{"formula": "K2LiAgF6", "sg": "Fm-3m, No. 225", "xc": "DFT (r2SCAN)", "formation energy [eV per atom]": -2.39}
{"formula": "Na2Nb2Se3S", "sg": "P3m1", "xc": "DFT (PBEsol)", "formation energy [eV per atom]": -1.11}
{"formula": "Re3Tc3MnB3", "sg": "P63mc", "xc": "DFT (r2SCAN)", "formation energy [eV per atom]": -0.30}
{"formula": "VMoGe4", "sg": "Cmmm, No. 65", "xc": "SevenNet-0 (machine-learned potential)", "formation energy [eV per atom]": -0.15}
{"formula": "Ni3PtN", "sg": "Pm-3m, No. 221", "xc": "DFT (r2SCAN)", "formation energy [eV per atom]": -0.03}
{"formula": "Zn3Co2Fe12O24", "sg": "Imm2, No. 44", "xc": "r²SCAN+U", "formation energy [eV per atom]": -1.58}
{"formula": "Ti2CN", "sg": "P-3m1, No. 164", "case": "P-3m1 site ordering, fraction of unlike pairs = 33%", "xc": "DFT (PBEsol)", "formation energy [eV per atom]": -1.23}
{"formula": "CoNiGeSi3", "sg": "R3m", "xc": "revTPSS", "remark": "doubtful: it includes the strain energy of another functional's geometry", "formation energy [eV per atom]": -0.44}
{"formula": "Tl3CeSb2Se6", "sg": "C2/m, No. 12", "xc": "r²SCAN+rVV10", "formation energy [eV per atom]": -0.78}
{"formula": "Te2SeSO8", "sg": "Cm, No. 8", "xc": "DFT (PBEsol)", "formation energy [eV per atom]": -1.03}
{"formula": "Hf5Ga3B", "sg": "P6_3/mcm, No. 193", "xc": "DFT (r2SCAN)", "formation energy [eV per atom]": -0.61}
{"formula": "CoRuWTe6", "sg": "C2/m, No. 12", "xc": "r²SCAN+rVV10", "formation energy [eV per atom]": -0.14}